DFT results

Crystal; Space group; Theory; Result
SrPd2SnP; Fmm2; DFT (r2SCAN); "volume of the conventional unit cell 412.9 Å³; number of formula units Z 4; volume per atom 20.65 Å³"
LiSn2P2; R-3m; r2SCAN+rVV10; "volume of the conventional unit cell (hexagonal axes) 325.7 Å³; number of formula units Z 3; volume per atom 21.71 Å³"
trigonal Co4Cu5Pt; #156; DFT (PBEsol); volume of the conventional unit cell (10 atoms) 115.3 Å³
Zr4TiIn5; P4/mmm; SevenNet-0 (machine-learned potential); "volume of the conventional unit cell 216.3 Å³; number of formula units Z 1; volume per atom 21.63 Å³"
orthorhombic GaB5N4As2; #38; DFT-LDA; volume of the conventional unit cell (24 atoms) 295.4 Å³
trigonal AlScN2; #156; DFT (PBEsol); "volume of the conventional unit cell 49.06 Å³; number of formula units Z 1"
monoclinic SnNiCu2; #6; PET-OMat-S (machine-learned potential); "volume of the conventional unit cell 110.6 Å³; number of formula units Z 2"
Co5PdNi; Cm; DFT (PBE); "volume of the conventional unit cell (14 atoms) 162.3 Å³; volume per atom 11.59 Å³"
MgZn2-type Mg2Ba; -; r2SCAN+rVV10; "volume of the conventional unit cell 400.7 Å³; number of formula units Z 4"
Th6Mn23-type Fe23Y6; -; DFT (r2SCAN); volume of the conventional unit cell (116 atoms) 1775 Å³
tetragonal CdAuCuGeTe4; #82; optB88-vdW; volume of the conventional unit cell (16 atoms) 508.9 Å³
zinc-blende InP; F-43m; GFN1-xTB (tight binding); volume of the conventional unit cell (Z = 4) 213.3 Å³